DFT results

DFT (r2SCAN) run on Co3Ge (Pm-3m, No. 221) finished: conventional cell volume = 46.44 Å³, number of atoms in the cell = 4
r2SCAN+D4 run on C2H11P2O2N (Cm, No. 8) finished: conventional cell volume (36 atoms) = 374.0 Å³
r2SCAN+rVV10 run on Bi4PaPrSr2 (P2/m, No. 10) finished: conventional cell volume (Z = 1) = 285.8 Å³
r2SCAN+rVV10 run on Zn2OTe (P1, No. 1) finished: conventional cell volume (Z = 8) = 651.5 Å³
DFT (PBE) run on Sn2PbSiO8 (C2) finished: conventional cell volume (24 atoms) = 339.5 Å³
DFT (PBEsol) run on Ag3Cu5 (I4/mmm, No. 139) finished: conventional cell volume = 214.9 Å³, number of atoms in the cell = 16
DFT (r2SCAN) run on RhMo3Nb6 (P2_1/m, No. 11) finished: conventional cell volume (20 atoms) = 335.4 Å³
r2SCAN+rVV10 run on PdSeS (P2_1, No. 4) finished: conventional cell volume (Z = 2) = 123.5 Å³
r2SCAN+rVV10 run on C12H12N10O10S2Zn (P-1, No. 2) finished: conventional cell volume (Z = 1) = 499.1 Å³
DFT (r2SCAN) run on Pb3Bi (Pmm2) finished: conventional cell volume = 125.2 Å³, number of atoms in the cell = 4
DFT (r2SCAN) run on alpha-quartz SiO2 (P3121) (remark: doubtful) finished: conventional cell volume = 113.9 Å³, number of formula units Z = 3, volume per atom = 12.66 Å³
PET-OMat-S (machine-learned potential) run on Ru8Al (I4/mmm) finished: conventional cell volume (18 atoms) = 253.3 Å³
DFT (PBEsol) run on Cu26Y (Fm-3m, No. 225) finished: conventional cell volume = 1283 Å³, number of formula units Z = 4
DFT (PBEsol) run on AlBa2GeSi2 (P-6m2, No. 187) finished: conventional cell volume (Z = 1) = 155.9 Å³, volume per atom = 25.98 Å³
DFT (r2SCAN) run on In2AsSb (P-4m2, No. 115) finished: conventional cell volume (4 atoms) = 127.2 Å³
r2SCAN+U run on V5CrO12 (C2, No. 5) finished: conventional cell volume = 468.4 Å³, number of formula units Z = 2
DFT (r2SCAN) run on YZn3Cu2 (Cmmm) finished: conventional cell volume (Z = 2) = 188.5 Å³, volume per atom = 15.71 Å³
PET-OMat-S (machine-learned potential) run on Al4Ni3Pt (P4/mmm, No. 123) finished: conventional cell volume (8 atoms) = 101.5 Å³
MEAM (force field) run on Ni6Fe5Mn (Cmmm, No. 65) finished: conventional cell volume (24 atoms) = 276.8 Å³
r2SCAN+rVV10 run on TiSn2O6 (P42/mnm) finished: conventional cell volume = 206.3 Å³, number of formula units Z = 2
MACE-MPA-0 (machine-learned potential) run on Sn2STe (Pm, No. 6) finished: conventional cell volume = 123.9 Å³, number of formula units Z = 1
r2SCAN+rVV10 run on LiBaInBr4 (P21/m) finished: conventional cell volume = 436.1 Å³, number of atoms in the cell = 14
SevenNet-0 (machine-learned potential) run on SnTi2O6 (C222, No. 21) finished: conventional cell volume = 386.0 Å³, number of formula units Z = 2
DFT (r2SCAN) run on GaIn2Ag3Te6 (C2, No. 5) finished: conventional cell volume = 789.4 Å³, number of formula units Z = 2